{"compound": "ferroelectric orthorhombic HfO2", "system": "electron transport", "method": "r2SCAN with spin–orbit coupling", "Seebeck coefficient at 600 K (doping 1e+18 per cm³) [μV/K]": -776, "Seebeck coefficient at 600 K (doping 1e+19 per cm³) [μV/K]": -578, "Seebeck coefficient at 600 K (doping 1e+20 per cm³) [μV/K]": -380, "Seebeck coefficient at 600 K (doping 1e+21 per cm³) [μV/K]": -193}
{"compound": "SrMg2Au2Ga2", "space_group": "R-3m", "method": "DFT (r2SCAN)", "interband ε2 (3 eV)": 10, "interband ε2 (5 eV)": 5.8}
{"compound": "Ni2RhPt3", "space_group": "Cmmm", "method": "DFT (r2SCAN)", "field gradient Vzz (Rh) [×10²¹ V/m²]": -1.58, "field gradient's asymmetry (Rh)": 0.43}
{"compound": "MgTi2O4", "space_group": "I4_1/a", "method": "r2SCAN+U", "energy above hull [meV/atom]": 0.0, "density [g/cm³]": 3.89, "observed": "MgTi2O4 (spinel, Fd-3m): density 4.05 g/cm³ (pycnometry)"}